First-principles data

Within r2SCAN meta-GGA, Mg3HfZr2Ir3In3 [Imm2] is found to have a unit cell volume of 428.6 Å³ and a number of atoms in the cell of 24.

Within PW91, zinc-blende CdSe [F-43m] is found to have a conventional cell volume (Z = 4) of 238.0 Å³.

Within vdW-DF-cx, Sn2SSeTe2 [P3m1] is found to have a cell volume V (6 atoms) of 164.6 Å³.

Within SevenNet-0 (machine-learned potential), CsCl-type LaZn [Pm-3m] is found to have a cell volume V of 53.13 Å³ and a number of formula units Z of 1.

Y2ScGaN4 [Cmmm] was studied in HSE06 hybrid DFT, where its unit cell volume (16 atoms) equals 204.3 Å³.

Within DFT (PBEsol), PdSi [Cmcm] is found to have a volume of the unit cell (Z = 4) of 119.9 Å³.

Within r2SCAN meta-GGA, K3Li3P2 [R-3m] is found to have a cell volume V (hexagonal axes) of 639.1 Å³, a number of formula units Z of 3 and a volume per atom of 26.63 Å³.

W2C (ditungsten carbide) [P-31m] was studied in PET-OMat-S (machine-learned potential), where its conventional cell volume equals 114.1 Å³ and its number of formula units Z equals 3.

Co2AlSi2 [P-3m1] was studied in MS-PBEl, where its conventional cell volume equals 60.59 Å³ and its number of atoms in the cell equals 5.

Within r²SCAN+rVV10, BaSr2CaSnSeS4 [P1] is found to have a unit cell volume (20 atoms) of 553.8 Å³ and a volume per atom of 27.69 Å³.

Within DFT (PBEsol), BaPdO3 [P6322] is found to have a volume of the unit cell (Z = 2) of 166.4 Å³.

Within DFT-LDA, θ-alumina is found to have a volume of the unit cell (20 atoms) of 184.4 Å³.

CeRh6Si4 [P-6m2] was studied in r2SCAN meta-GGA, where its cell volume V equals 159.7 Å³ and its number of atoms in the cell equals 11.

Within DFT (PBEsol), MgHgO2 [Pmmn] is found to have a volume of the conventional unit cell (8 atoms) of 97.64 Å³ and a volume per atom of 12.20 Å³.

Within PBE+D3, B3PAsSb [P3m1] is found to have a unit cell volume (Z = 1) of 87.09 Å³.

Within HSE06 hybrid DFT, SrCd4Ge3 [P4/mmm] is found to have a cell volume (Z = 1) of 191.3 Å³.